{"compound": "RaTiO3", "space_group": "P63mc", "method": "DFT-r2SCAN", "total magnetic moment per formula unit [Bohr magnetons]": 0.00}
{"compound": "Mn2OF3", "space_group": "Imma, #74", "method": "r²SCAN+U", "total magnetic moment per formula unit [Bohr magnetons]": 9.0}
{"compound": "CrNbO4 (chromium niobium oxide)", "space_group": "I41md, #109", "method": "r²SCAN+U", "total magnetic moment per formula unit [Bohr magnetons]": 0.00}
{"compound": "Ca2FePt3Si4 (calcium iron platinum silicide)", "space_group": "P-4m2, #115", "method": "DFT-r2SCAN", "total magnetic moment per formula unit [Bohr magnetons]": 0.00}
{"compound": "VPtS2Se2", "space_group": "P-3m1, #164", "method": "PBE+D3(BJ)", "remark": "another spin order may be lower", "total magnetic moment per formula unit [Bohr magnetons]": 1.16}
{"compound": "Ru3Te5", "space_group": "P21/c", "method": "r²SCAN+rVV10", "total magnetic moment per formula unit [Bohr magnetons]": 0.00}
{"compound": "AgNb3S6 (silver niobium sulfide)", "space_group": "P63/mcm, #193", "method": "DFT-r2SCAN", "total magnetic moment per formula unit [Bohr magnetons]": 0.00}
{"compound": "YBiO4 (yttrium bismuth oxide)", "space_group": "P2/c, #13", "method": "DFT-r2SCAN", "total magnetic moment per formula unit [Bohr magnetons]": 0.00}
{"compound": "intermetallic BaRu2Sn", "space_group": "R-3m, #166", "method": "DFT-PBEsol", "remark": "another spin order may be lower", "total magnetic moment per formula unit [Bohr magnetons]": 0.70}
{"compound": "Fe3Co4Pt", "space_group": "Cmmm", "method": "DFT-PBEsol", "remark": "another spin order may be lower", "total magnetic moment per formula unit [Bohr magnetons]": 15.14}
{"compound": "V5Mn4Ru", "space_group": "P4/mmm", "method": "DFT-r2SCAN", "total magnetic moment per formula unit [Bohr magnetons]": 0.39}
{"compound": "MnP-type PdGe", "method": "DFT-PBEsol", "total magnetic moment per formula unit [Bohr magnetons]": 0.00}
{"compound": "Gd3CoAlS7 (gadolinium cobalt aluminum sulfide)", "space_group": "P63, #173", "method": "DFT-r2SCAN", "total magnetic moment per formula unit [Bohr magnetons]": 10.00}
{"compound": "Nb3B2 (niobium boride)", "space_group": "P4/mbm, #127", "method": "DFT-r2SCAN", "total magnetic moment per formula unit [Bohr magnetons]": 0.00}
{"compound": "LiTl2FeCl6 (lithium thallium iron chloride)", "space_group": "P-3m1, #164", "method": "r²SCAN+U+rVV10", "total magnetic moment per formula unit [Bohr magnetons]": 0.00}
{"compound": "CsOsF6 (cesium osmium fluoride)", "space_group": "R-3m, #166", "method": "DFT-r2SCAN", "remark": "other calculations of this phase find no net moment", "total magnetic moment per formula unit [Bohr magnetons]": 3.00}